First-principles data

Formula, Symmetry, Theory, Relative increase in electrical resistivity with temperature at 300 K [% per K], 77 K resistivity [μΩ·cm], 300 K resistivity of a 8 nm line along the most conductive of the three axes [μΩ·cm], Current-weighted average electron MFP ⟨ℓ⟩ at 300 K [nm], "Transport relaxation time τ_tr (Drude model, 300 K) [fs]", Electronic heat conductivity λ_e at 300 K by the Wiedemann–Franz–Lorenz law [W/(m·K)]
B2 HfRu, Pm-3m, PBEsol+SOC, 0.37, 0.79, 36, 45, 46, 130
tetragonal Nd1 Rh1 Si3, I4mm, r2SCAN, 0.38, 3.8, 45, 6.5, 8.7, 25
tetragonal Ge1 Ni1 Pd1, P4/nmm, r2SCAN, 0.35, 2.1, 48, 25, 35, 63
SrPtIn6, P4/mmm, r2SCAN, 0.34, 3.7, 32, 12, 11, 42
hexagonal Al3 Ca2 Ir1, P63/mmc, r2SCAN, 0.38, 5.2, 64, 5.2, 11, 18
hexagonal OsB2 (osmium diboride), P63/mmc, PBEsol+SOC, 0.40, 6.8, 40, 3.9, 8.4, 15
orthorhombic Ba1 Ge1 Ni2, Pmmn, r2SCAN, 0.35, 3.6, 19, 11, 20, 37
orthorhombic Nd1 Rh1 Si2, Cmcm, r2SCAN, 0.37, 5.1, 29, 4.5, 6.4, 23